{"formula": "Pt₈ReO₄(PO₄)(SO₄)₆", "sg": "P2, monoclinic", "xc": "derived from G0W0 from HSE06", "E_g(G0W0) − E_g(HSE06) [eV]": 1.29}